## Sb₈Se₃S₉ [P1̄, #2], Te_Sb defect, 2i site, fractional coordinates 0.05, 0.47, 0.35, growth regime where this defect forms most readily
r2SCAN+rVV10 with HSE06 band edges results
energy of defect formation with the Fermi level at the gap centre: 0.44 eV

## PbRhNb [F4̄3m, #216]
HSE06 hybrid DFT results
formation energy per atom: -0.36 eV per atom

## TaHfS₂Te₂ [P3m1, #156]
HSE06+D3(BJ) results
electronic density of states near the Fermi level (within about 0.4 eV): 0.358 states/eV per atom

## orthorhombic diruthenium trisilicide(010) slab, Ru termination above 2 Si and Ru
r2SCAN meta-GGA results
work function Φ: 4.48 eV

## Zr₅Si₃(0001)/Ge(111) stack
r2SCAN+rVV10 results
shortest interatomic distance across the interface: 2.60 Å
dipole potential step across the interface: -1.64 eV

## EuAl2Te4 [P4/nbm]
r2SCAN+rVV10 results
energy offset ΔE to the next same-spin valence band: 0.00 eV
absolute VBM↑–VBM↓ separation: 1.39 eV

## NiPd₂CoGe₈ [C2, #5]
DFT (PBEsol) results
formation energy per atom: -0.25 eV per atom

## ReTa₂B₂(100) slab [P4/mbm, #127]
r2SCAN meta-GGA results
specific surface energy: 3.61 J/m^2

## SnBa₃N(112̄0) slab [P6₃/mmc, #194], thickness t = 15.1 Å
rev-vdW-DF2 results
electronic density of states near the Fermi level (within about 0.2 eV): 0.837 states/eV per atom

## TaMg₂N₃ [C2/m, #12]
r2SCAN meta-GGA results
rate of change of the top mode's frequency with pressure: 3.3 cm-1/GPa
Grüneisen constant of the highest-frequency vibration: 0.91
lowest mode Grüneisen parameter γi, excluding modes below 50 cm-1: 0.91
bulk modulus B: 199 GPa

## La8Co3Pt [P1]
r2SCAN meta-GGA results
Bader partial charge averaged over La sites: 0.75 e
Bader partial charge averaged over Co sites: -1.35 e
Bader partial charge averaged over Pt sites: -1.91 e

## AlMgLa₃S₇ [P6₃, #173], v_Mg defect, in the growth regime where the defect forms most readily
r2SCAN with HSE06 band edges results
remark: further charges may be stable
energy of defect formation with the Fermi level at the gap centre: -0.41 eV